Computed values

We ran BEEF-vdW on TiSe in P-6m2 and found that its cell volume (Z = 1) is 34.77 Å³.